Calculated properties

[r2SCAN] Ni2RhSn (space group C2/m): electrons per atom (filled shells, Ni 3d) = 8.9, band centre from the Fermi level (filled shells, Ni 3d) = -1.83 eV, electrons per atom (filled shells, Rh 4d) = 8.5, band centre from the Fermi level (filled shells, Rh 4d) = -2.74 eV, electrons per atom (filled shells, Sn 5s) = 1.4, band centre from the Fermi level (filled shells, Sn 5s) = -8.72 eV
[r2SCAN] Gd2RuB6 (space group Pbam): electrons per atom (filled shells, Gd 5d) = 2.0, band centre from the Fermi level (filled shells, Gd 5d) = -3.97 eV, electrons per atom (filled shells, Gd 4f) = 7.1, band centre from the Fermi level (filled shells, Gd 4f) = -4.43 eV, electrons per atom (filled shells, Ru 4d) = 7.0, band centre from the Fermi level (filled shells, Ru 4d) = -3.21 eV
[r2SCAN+U] Sr6Mn5O15 (space group R32): electrons per atom (filled shells, Mn 3d) = 4.9, band centre from the valence band top (filled shells, Mn 3d) = -4.30 eV, electrons per atom (filled shells, O 2p) = 5.1, band centre from the valence band top (filled shells, O 2p) = -3.33 eV
[r2SCAN] Sc12Co6Zn (space group Im-3): electrons per atom (filled shells, Sc 3d) = 1.9, band centre from the Fermi level (filled shells, Sc 3d) = -1.40 eV, electrons per atom (filled shells, Co 3d) = 8.0, band centre from the Fermi level (filled shells, Co 3d) = -1.93 eV, electrons per atom (filled shells, Zn 3d) = 9.9, band centre from the Fermi level (filled shells, Zn 3d) = -6.69 eV
[r2SCAN] Sc2Co2Sn (space group C2/c): electrons per atom (filled shells, Sc 3d) = 1.9, band centre from the Fermi level (filled shells, Sc 3d) = -1.82 eV, electrons per atom (filled shells, Co 3d) = 7.9, band centre from the Fermi level (filled shells, Co 3d) = -1.95 eV, electrons per atom (filled shells, Sn 5s) = 1.4, band centre from the Fermi level (filled shells, Sn 5s) = -8.23 eV
[r2SCAN] KNaZrF6 (space group P-31c): electrons per atom (filled shells, K 3p) = 6.0, band centre from the valence band top (filled shells, K 3p) = -8.48 eV, electrons per atom (filled shells, Zr 4d) = 1.5, band centre from the valence band top (filled shells, Zr 4d) = -1.85 eV, electrons per atom (filled shells, F 2p) = 5.6, band centre from the valence band top (filled shells, F 2p) = -0.80 eV
[r2SCAN] CaMnSi (space group P4/nmm): electrons per atom (filled shells, Mn 3d) = 5.6, band centre from the valence band top (filled shells, Mn 3d) = -3.35 eV, electrons per atom (filled shells, Si 3p) = 4.0, band centre from the valence band top (filled shells, Si 3p) = -2.47 eV
[r2SCAN] Ag3(PO4)2 (space group P21/c): electrons per atom (filled shells, Ag 4d) = 9.4, band centre from the valence band top (filled shells, Ag 4d) = -2.79 eV, electrons per atom (filled shells, P 3p) = 1.0, band centre from the valence band top (filled shells, P 3p) = -5.66 eV, electrons per atom (filled shells, O 2p) = 5.0, band centre from the valence band top (filled shells, O 2p) = -3.69 eV